First-principles data

Crystal & Symmetry & Theory & Result \\
\hline
Ba3Ga2Sb4 & C2/c & r2SCAN+rVV10 & second-order elastic constant C$_{44}$ 13.4 GPa; second-order elastic constant C$_{55}$ 11.1 GPa; second-order elastic constant C$_{66}$ 19.1 GPa; second-order elastic constant C$_{15}$ -4.4 GPa; second-order elastic constant C$_{25}$ -3.0 GPa; second-order elastic constant C$_{35}$ 8.6 GPa \\
Bi$_3$Sb$_2$ & Cm & r2SCAN+rVV10 & second-order elastic constant C$_{46}$ 8.4 GPa \\
Y$_2$MgAu$_2$ & P4/mbm & r²SCAN & second-order elastic constant C$_{11}$ 99.0 GPa; second-order elastic constant C$_{12}$ 73.5 GPa; second-order elastic constant C$_{13}$ 68.4 GPa; second-order elastic constant C$_{33}$ 107 GPa; second-order elastic constant C$_{44}$ 23.0 GPa; second-order elastic constant C$_{66}$ 29.2 GPa \\
Co3O2F4 & P-1 & r2SCAN+U & second-order elastic constant C$_{45}$ -6.3 GPa; second-order elastic constant C$_{46}$ -7.6 GPa; second-order elastic constant C$_{56}$ 23.6 GPa \\
Ba3GeN & C2/m & r2SCAN+rVV10 & second-order elastic constant C$_{44}$ 10.1 GPa; second-order elastic constant C$_{55}$ 7.3 GPa; second-order elastic constant C$_{66}$ 2.4 GPa; second-order elastic constant C$_{15}$ -11.4 GPa; second-order elastic constant C$_{25}$ -0.7 GPa; second-order elastic constant C$_{35}$ -5.2 GPa \\
Mn$_2$Pd$_3$Pt$_4$ & C2/m & r²SCAN & second-order elastic constant C$_{44}$ 105 GPa; second-order elastic constant C$_{55}$ 67.4 GPa; second-order elastic constant C$_{66}$ 91.1 GPa; second-order elastic constant C$_{15}$ 23.8 GPa; second-order elastic constant C$_{25}$ 3.7 GPa; second-order elastic constant C$_{35}$ -21.8 GPa \\
trigonal Sn$_2$In$_2$CaBa & P$\bar{3}$m1 & r²SCAN & second-order elastic constant C$_{11}$ 85.3 GPa; second-order elastic constant C$_{12}$ 25.1 GPa; second-order elastic constant C$_{13}$ 21.4 GPa; second-order elastic constant C$_{33}$ 44.6 GPa; second-order elastic constant C$_{44}$ 24.2 GPa; second-order elastic constant C$_{14}$ -8.5 GPa \\
RbBiSiS$_4$ & P2$_1$/c & r2SCAN+rVV10 & second-order elastic constant C$_{44}$ 11.2 GPa; second-order elastic constant C$_{55}$ 12.4 GPa; second-order elastic constant C$_{66}$ 16.6 GPa; second-order elastic constant C$_{15}$ -10.9 GPa; second-order elastic constant C$_{25}$ -0.1 GPa; second-order elastic constant C$_{35}$ 1.6 GPa \\
CaLa$_2$Bi$_3$ & Immm & r2SCAN+rVV10 & second-order elastic constant C$_{44}$ 7.1 GPa; second-order elastic constant C$_{55}$ 43.2 GPa; second-order elastic constant C$_{66}$ 7.5 GPa \\
Mg(BF$_4$)$_2$ (magnesium tetrafluoroborate) & C2/m & r2SCAN+rVV10 & second-order elastic constant C$_{11}$ 60.1 GPa; second-order elastic constant C$_{12}$ 23.5 GPa; second-order elastic constant C$_{13}$ 10.0 GPa; second-order elastic constant C$_{22}$ 107 GPa; second-order elastic constant C$_{23}$ 14.4 GPa; second-order elastic constant C$_{33}$ 20.2 GPa \\
La$_3$Te$_4$Br & Pnma & r2SCAN+rVV10 & second-order elastic constant C$_{44}$ 28.1 GPa; second-order elastic constant C$_{55}$ 29.1 GPa; second-order elastic constant C$_{66}$ 34.1 GPa \\
Pb2YSbO6 & C2/m & r²SCAN & second-order elastic constant C$_{44}$ 40.8 GPa; second-order elastic constant C$_{55}$ 69.7 GPa; second-order elastic constant C$_{66}$ 45.1 GPa; second-order elastic constant C$_{15}$ 13.6 GPa; second-order elastic constant C$_{25}$ -21.9 GPa; second-order elastic constant C$_{35}$ 2.5 GPa \\
MnTiTe$_4$ & C2/m & r2SCAN+rVV10 & second-order elastic constant C$_{44}$ 15.6 GPa; second-order elastic constant C$_{55}$ 12.3 GPa; second-order elastic constant C$_{66}$ 21.1 GPa; second-order elastic constant C$_{15}$ -2.7 GPa; second-order elastic constant C$_{25}$ -2.2 GPa; second-order elastic constant C$_{35}$ -7.6 GPa \\
GdAuPb & F-43m & r²SCAN & second-order elastic constant C$_{11}$ 121 GPa; second-order elastic constant C$_{12}$ 55.7 GPa; second-order elastic constant C$_{44}$ 39.1 GPa \\
SrZn(OH)$_4$·H$_2$O & P-1 & r²SCAN & second-order elastic constant C$_{44}$ 10.3 GPa; second-order elastic constant C$_{55}$ 13.9 GPa; second-order elastic constant C$_{66}$ 16.2 GPa; second-order elastic constant C$_{14}$ 1.1 GPa; second-order elastic constant C$_{15}$ 1.6 GPa; second-order elastic constant C$_{16}$ -0.2 GPa \\
K$_2$PtBr$_4$ (potassium tetrabromoplatinate(II)) & P4/mmm & r2SCAN+rVV10 & second-order elastic constant C$_{11}$ 34.5 GPa; second-order elastic constant C$_{12}$ 6.2 GPa; second-order elastic constant C$_{13}$ 8.1 GPa; second-order elastic constant C$_{33}$ 24.4 GPa; second-order elastic constant C$_{44}$ 8.0 GPa; second-order elastic constant C$_{66}$ 6.0 GPa \\
Li$_4$FeN$_2$ (lithium nitridoferrate(II)) & P-1 & r²SCAN & second-order elastic constant C$_{44}$ 44.8 GPa; second-order elastic constant C$_{55}$ 27.5 GPa; second-order elastic constant C$_{66}$ 19.7 GPa; second-order elastic constant C$_{14}$ 3.6 GPa; second-order elastic constant C$_{15}$ 1.9 GPa; second-order elastic constant C$_{16}$ 0.7 GPa \\
Zn$_2$Al$_2$S$_5$ & P2$_1$ & r²SCAN & second-order elastic constant C$_{11}$ 91.7 GPa; second-order elastic constant C$_{12}$ 18.9 GPa; second-order elastic constant C$_{13}$ 29.5 GPa; second-order elastic constant C$_{22}$ 108 GPa; second-order elastic constant C$_{23}$ 17.6 GPa; second-order elastic constant C$_{33}$ 91.6 GPa \\
C$_8$H$_8$N$_2$O$_3$ & P-1 & r2SCAN+rVV10 & second-order elastic constant C$_{24}$ 5.3 GPa; second-order elastic constant C$_{25}$ -2.0 GPa; second-order elastic constant C$_{26}$ -4.7 GPa; second-order elastic constant C$_{34}$ 11.1 GPa; second-order elastic constant C$_{35}$ 10.4 GPa; second-order elastic constant C$_{36}$ -1.7 GPa \\
SmB3O6 & C2/c & r²SCAN & second-order elastic constant C$_{44}$ 99.7 GPa; second-order elastic constant C$_{55}$ 99.3 GPa; second-order elastic constant C$_{66}$ 49.4 GPa; second-order elastic constant C$_{15}$ 41.7 GPa; second-order elastic constant C$_{25}$ 30.9 GPa; second-order elastic constant C$_{35}$ 42.0 GPa \\
Zn$_2$Sc$_2$O$_5$ & R3m & r²SCAN & second-order elastic constant C$_{11}$ 259 GPa; second-order elastic constant C$_{12}$ 159 GPa; second-order elastic constant C$_{13}$ 92.8 GPa; second-order elastic constant C$_{33}$ 255 GPa; second-order elastic constant C$_{44}$ 47.4 GPa; second-order elastic constant C$_{14}$ -2.1 GPa \\
K$_2$MnPO$_3$F$_4$ & P2$_1$/c & r2SCAN+U & second-order elastic constant C$_{46}$ 0.5 GPa \\
Zr$_2$Pt$_3$Al$_5$ & Cmc2$_1$ & r²SCAN & second-order elastic constant C$_{44}$ 45.8 GPa; second-order elastic constant C$_{55}$ 74.0 GPa; second-order elastic constant C$_{66}$ 74.4 GPa \\
Y2IrTe & R-3m & r2SCAN+rVV10 & second-order elastic constant C$_{11}$ 124 GPa; second-order elastic constant C$_{12}$ 45.9 GPa; second-order elastic constant C$_{13}$ 59.2 GPa; second-order elastic constant C$_{33}$ 128 GPa; second-order elastic constant C$_{44}$ 46.2 GPa; second-order elastic constant C$_{14}$ 19.6 GPa \\
Pu(SeO$_3$)$_2$ (plutonium(IV) selenite) & P2$_1$/c & r²SCAN & second-order elastic constant C$_{46}$ 8.5 GPa \\
CaSn$_3$S$_4$ & Cmmm & r²SCAN & second-order elastic constant C$_{44}$ 19.9 GPa; second-order elastic constant C$_{55}$ 60.0 GPa; second-order elastic constant C$_{66}$ 20.3 GPa \\
La$_6$N$_2$Se$_3$S & C2/m & r²SCAN & second-order elastic constant C$_{44}$ 58.9 GPa; second-order elastic constant C$_{55}$ 60.5 GPa; second-order elastic constant C$_{66}$ 44.8 GPa; second-order elastic constant C$_{15}$ -19.4 GPa; second-order elastic constant C$_{25}$ 19.6 GPa; second-order elastic constant C$_{35}$ -0.2 GPa \\
C24H20FeN10O2 & P-1 & r2SCAN+rVV10 & second-order elastic constant C$_{45}$ -11.9 GPa; second-order elastic constant C$_{46}$ 1.5 GPa; second-order elastic constant C$_{56}$ -2.2 GPa \\
Ti2CoPdCu2Al2 & P-4m2 & r²SCAN & second-order elastic constant C$_{11}$ 274 GPa; second-order elastic constant C$_{12}$ 60.6 GPa; second-order elastic constant C$_{13}$ 137 GPa; second-order elastic constant C$_{33}$ 202 GPa; second-order elastic constant C$_{44}$ 108 GPa; second-order elastic constant C$_{66}$ 40.9 GPa \\
NaTc$_{12}$Br$_{25}$ & P-1 & r2SCAN+rVV10 & second-order elastic constant C$_{45}$ 0.6 GPa; second-order elastic constant C$_{46}$ 1.8 GPa; second-order elastic constant C$_{56}$ 3.5 GPa \\
Zr$_2$MnPd & P4/mmm & r²SCAN & second-order elastic constant C$_{11}$ 166 GPa; second-order elastic constant C$_{12}$ 59.7 GPa; second-order elastic constant C$_{13}$ 96.6 GPa; second-order elastic constant C$_{33}$ 132 GPa; second-order elastic constant C$_{44}$ 61.7 GPa; second-order elastic constant C$_{66}$ 43.7 GPa \\
Mg$_2$MnSbO$_6$ & P2$_1$/m & r2SCAN+U & second-order elastic constant C$_{11}$ 259 GPa; second-order elastic constant C$_{12}$ 89.5 GPa; second-order elastic constant C$_{13}$ 104 GPa; second-order elastic constant C$_{22}$ 306 GPa; second-order elastic constant C$_{23}$ 114 GPa; second-order elastic constant C$_{33}$ 350 GPa \\